DFT results

At the PET-OMat-S (machine-learned potential) level, Fe2Ir3PdNi2 (space group Pmm2) (remark: not the ground state) shows a unit cell volume of 104.8 Å³, a number of atoms in the cell of 8 and a volume per atom of 13.10 Å³. According to r²SCAN, RbBaBi2O6 (space group Fm-3m) has a unit cell volume (Z = 4) of 631.2 Å³ and a volume per atom of 15.78 Å³.